Calculated properties

ScMg2Ir in Cmcm / DFT (r2SCAN) / unscreened plasma energy of free electrons 4.19 eV / least unscreened plasma energy over polarisations 3.63 eV / lowest plasmon 10.69 eV / plasmonic quality −ε1/ε2 at 633 nm 0.12 / sunlight absorbed by an opaque piece 44 % / daylight through a 10 nm film 35 %
F6 H1 Hg1 Pb1 in P1 / DFT (r2SCAN) / states at Fermi level with spin-orbit coupling 0.13 per eV per atom
defect chalcopyrite cadmium indium telluride / a model fitted to full electron-phonon transport (PBEsol, on bands fitted to HSE06's, with spin-orbit coupling) (remark: not converged) / peak power factor with holes 9 μW/(cm K²)
Ta2MnFe3 in P63/mmc / DFT (r2SCAN) / plasma frequency 2.25 eV / rms Fermi velocity 1.86 ×10⁵ m/s / resistivity times mean free path 20.2 ×10⁻¹⁶ Ω m² / lowest plasma frequency 1.63 eV / highest plasma frequency 2.50 eV / resistivity times mean free path along best axis 16.9 ×10⁻¹⁶ Ω m²
Ba-Pd-Al compound BaPd2Al in Pmmn / DFT (r2SCAN) / resistivity times mean free path along worst axis 59.4 ×10⁻¹⁶ Ω m²
P1 Sb3 Sr6 in P21/c / r2SCAN+rVV10 shifted to the HSE06 gap / calculated onset above band gap 0.19 eV / onset of direct absorption at 10 per μm 2.03 eV / direct absorption at 589 nm 14 per μm / efficiency of an ideal solar cell 0.5 μm thick by direct absorption 27.1 %
SrSnIrO6 (strontium tin iridium oxide) in P-31c, at 600 K / DFT (r2SCAN) / frequency below which heat is carried (50%) 55 cm-1 / frequency below which heat is carried (90%) 123 cm-1
BaLuCuSe2S in Cmcm / DFT (r2SCAN) / energy above hull 0.0 meV/atom / cohesive energy 4.91 eV/atom / density 6.53 g/cm³
glassy 83ZrO2-12HfO2-5SiO2 (mol%) / r2SCAN+rVV10 (remark: a learned potential made the glass) / density 5.955 g/cm³ / Young's modulus 151 GPa / mean coordination of the cations 6.54 / mean bond length 2.118 Å / formation energy -3.63 eV/atom
lithium hexafluorosilicate in P42/mnm / DFT (r2SCAN) / hole mass (in the ab plane) 3.9 m_e / hole mass (along c) 5.5 m_e
InAs0.4375P0.5625/In0.625Al0.375As on InP(001) / HSE06 with spin–orbit coupling / electron barrier from the first layer into the second 0.255 eV / hole barrier from the first layer into the second -0.003 eV / calculated first layer's gap 0.896 eV / calculated second layer's gap 1.149 eV
Zr-Pt compound Zr3Pt2 in P-3m1 / hybrid DFT (HSE06) / volume 22 Å³/atom
KBa2AgBr6 (potassium barium silver bromide) in R3 / hybrid DFT (HSE06) / calculated band gap 4.5 eV
Lu-Ni-In compound Lu2Ni2In in Cmmm / DFT (r2SCAN) / shear modulus 43.6 GPa / Young's modulus 113 GPa / Poisson ratio 0.29 / density 10.2 g/cm³ / hydrostatic bulk modulus 91.4 GPa / universal anisotropy index 0.96
glassy Ge10As5Se45Te40 / r2SCAN+rVV10 (remark: a learned potential made the glass) / density 4.94 g/cm³
Nb-V-W compound NbVW in Cmme / DFT (r2SCAN) / states at the Fermi level per eV per atom of its element (Nb 4d) 0.75 / states at the Fermi level per eV per atom of its element (V 3d) 1.10 / states at the Fermi level per eV per atom of its element (W 5d) 0.53